First-principles data

Task: estimate the DFT (r2SCAN) result for La₂Pt₃ (Immm).
Answer: average Bader volume per La atom 20.4 Å3 and average Bader volume per Pt atom 24.8 Å3

Task: estimate the DFT (r2SCAN) result for K₂GeSi₆O₁₅ (Cc).
Answer: average Bader volume per K atom 20.9 Å3, average Bader volume per Ge atom 5.8 Å3, average Bader volume per Si atom 2.7 Å3 and average Bader volume per O atom 16.9 Å3

Q: What does r2SCAN+rVV10 give for C₁₄H₂₆CoO₆ (P-1)?
A: The average Bader volume per Co atom is 9.0 Å3, the average Bader volume per H atom is 6.1 Å3, the average Bader volume per C atom is 9.1 Å3 and the average Bader volume per O atom is 14.4 Å3.

Q: What does DFT (r2SCAN) give for CsPa₂O₆ (Fd-3m)?
A: The average Bader volume per Cs atom is 42.9 Å3, the average Bader volume per Pa atom is 15.7 Å3 and the average Bader volume per O atom is 18.1 Å3.

Task: estimate the DFT (r2SCAN) result for Tm₄(Te₄O₁₀)(SO₄)₄ (P-1).
Answer: average Bader volume per Tm atom 12.3 Å3, average Bader volume per Te atom 19.6 Å3, average Bader volume per S atom 3.3 Å3 and average Bader volume per O atom 15.9 Å3

Task: estimate the DFT (r2SCAN) result for Sc₂Pd₄ZnSn (R-3m).
Answer: average Bader volume per Sc atom 10.2 Å3, average Bader volume per Pd atom 20.0 Å3, average Bader volume per Zn atom 13.4 Å3 and average Bader volume per Sn atom 19.3 Å3

Q: What does r2SCAN+rVV10 give for C16H16N6 (P21/c)?
A: The average Bader volume per C atom is 8.6 Å3, the average Bader volume per H atom is 6.4 Å3 and the average Bader volume per N atom is 13.7 Å3.

Q: What does r2SCAN+U give for LiUBr₅ (C2/c)?
A: The average Bader volume per Li atom is 4.0 Å3, the average Bader volume per U atom is 20.4 Å3 and the average Bader volume per Br atom is 43.0 Å3.

Q: What does DFT (r2SCAN) give for Ba2RhIn (Amm2)?
A: The average Bader volume per Ba atom is 34.1 Å3, the average Bader volume per Rh atom is 39.0 Å3 and the average Bader volume per In atom is 37.9 Å3.

Q: What does DFT (r2SCAN) give for ScTiAs (I4/mmm)?
A: The average Bader volume per Sc atom is 12.0 Å3, the average Bader volume per Ti atom is 13.9 Å3 and the average Bader volume per As atom is 27.8 Å3.

Task: estimate the r2SCAN+rVV10 result for PbGaO₂Cl (P2₁/m).
Answer: average Bader volume per Pb atom 24.8 Å3, average Bader volume per Ga atom 8.7 Å3, average Bader volume per O atom 14.0 Å3 and average Bader volume per Cl atom 30.5 Å3

Task: estimate the DFT (r2SCAN) result for Mg₂Ni₃Zn (R-3m).
Answer: average Bader volume per Mg atom 5.9 Å3, average Bader volume per Ni atom 17.8 Å3 and average Bader volume per Zn atom 15.7 Å3

Q: What does DFT (r2SCAN) give for AgV₂O₆ (C2/c)?
A: The average Bader volume per Ag atom is 15.4 Å3, the average Bader volume per V atom is 7.6 Å3 and the average Bader volume per O atom is 16.6 Å3.

Q: What does r2SCAN+rVV10 give for Na₃Ba₂PaS₆ (C2/m)?
A: The average Bader volume per Na atom is 10.2 Å3, the average Bader volume per Ba atom is 26.8 Å3, the average Bader volume per Pa atom is 18.8 Å3 and the average Bader volume per S atom is 36.0 Å3.

Task: estimate the DFT (r2SCAN) result for RbPdIO₆ (P312).
Answer: average Bader volume per Rb atom 27.0 Å3, average Bader volume per Pd atom 11.2 Å3, average Bader volume per I atom 8.8 Å3 and average Bader volume per O atom 15.1 Å3

Q: What does DFT (r2SCAN) give for D03-ordered triiron aluminide?
A: The average Bader volume per Fe atom is 13.7 Å3 and the average Bader volume per Al atom is 7.3 Å3.

Task: estimate the DFT (r2SCAN) result for PuFe₂GeC (Cmcm).
Answer: average Bader volume per Pu atom 18.3 Å3, average Bader volume per Fe atom 12.1 Å3, average Bader volume per Ge atom 17.2 Å3 and average Bader volume per C atom 12.2 Å3

Q: What does DFT (r2SCAN) give for Na₂Cm₂Ti₃O₁₀ (I4/mmm)?
A: The average Bader volume per Na atom is 9.2 Å3, the ⟨V_Bader⟩(Cm) is 16.5 Å3, the average Bader volume per Ti atom is 6.7 Å3 and the average Bader volume per O atom is 13.5 Å3.

Q: What does DFT (r2SCAN) give for YAg₂Al₂ (P4/nmm)?
A: The average Bader volume per Y atom is 17.2 Å3, the average Bader volume per Ag atom is 28.4 Å3 and the average Bader volume per Al atom is 12.5 Å3.

Q: What does r2SCAN+rVV10 give for C₈H₂₀N₁₀Ni (P2₁/c)?
A: The average Bader volume per Ni atom is 13.4 Å3, the average Bader volume per C atom is 6.8 Å3, the average Bader volume per N atom is 14.1 Å3 and the average Bader volume per H atom is 5.0 Å3.

Q: What does r2SCAN+rVV10 give for Ta₂MoS₆ (Cm)?
A: The average Bader volume per Ta atom is 12.3 Å3, the average Bader volume per Mo atom is 13.1 Å3 and the average Bader volume per S atom is 22.2 Å3.

Q: What does r2SCAN+rVV10 give for ordered Cs₀.₅Rb₀.₅I (P4/mmm)?
A: The average Bader volume per Cs atom is 38.6 Å3, the average Bader volume per Rb atom is 30.0 Å3 and the average Bader volume per I atom is 54.0 Å3.

Task: estimate the DFT (r2SCAN) result for Ag₃SiF₇ (Cm).
Answer: average Bader volume per Ag atom 18.7 Å3, average Bader volume per Si atom 2.3 Å3 and average Bader volume per F atom 12.0 Å3

Task: estimate the r2SCAN+rVV10 result for C₁₁H₁₃CuNO₆ (P2₁).
Answer: average Bader volume per N atom 9.5 Å3, average Bader volume per H atom 5.3 Å3, average Bader volume per Cu atom 9.7 Å3, average Bader volume per C atom 8.9 Å3 and average Bader volume per O atom 16.4 Å3

Task: estimate the r2SCAN+rVV10 result for Ca₂LaCu₂Ge₂ (R-3m).
Answer: average Bader volume per Ca atom 27.0 Å3, average Bader volume per La atom 22.4 Å3, average Bader volume per Cu atom 20.3 Å3 and average Bader volume per Ge atom 29.9 Å3

Q: What does DFT (r2SCAN) give for FrAgF₃ (I4/mcm)?
A: The average Bader volume per Fr atom is 34.9 Å3, the average Bader volume per Ag atom is 15.3 Å3 and the average Bader volume per F atom is 14.3 Å3.

Task: estimate the r2SCAN+rVV10 result for LiGaI3 (P21/m).
Answer: average Bader volume per Li atom 4.3 Å3, average Bader volume per Ga atom 17.4 Å3 and average Bader volume per I atom 48.1 Å3

Task: estimate the DFT (r2SCAN) result for delta-bismuth triborate.
Answer: average Bader volume per Bi atom 17.0 Å3, average Bader volume per B atom 1.2 Å3 and average Bader volume per O atom 11.3 Å3

Q: What does DFT (r2SCAN) give for KBe₂B₂O₄(BO₃) (Pmn2₁)?
A: The average Bader volume per K atom is 20.6 Å3, the average Bader volume per Be atom is 1.4 Å3, the average Bader volume per B atom is 1.7 Å3 and the average Bader volume per O atom is 16.5 Å3.

Task: estimate the r2SCAN+rVV10 result for C₆H₁₀Cl₂N₄ (P2₁/c).
Answer: average Bader volume per C atom 8.6 Å3, average Bader volume per H atom 3.1 Å3, average Bader volume per N atom 16.0 Å3 and average Bader volume per Cl atom 32.9 Å3

Task: estimate the DFT (r2SCAN) result for HfV(PO₄)₃ (R3c).
Answer: average Bader volume per Hf atom 9.8 Å3, average Bader volume per V atom 6.3 Å3, average Bader volume per P atom 2.8 Å3 and average Bader volume per O atom 16.2 Å3

Q: What does DFT (r2SCAN) give for SrAl₃ (P6₃/mmc)?
A: The average Bader volume per Sr atom is 20.6 Å3 and the average Bader volume per Al atom is 25.5 Å3.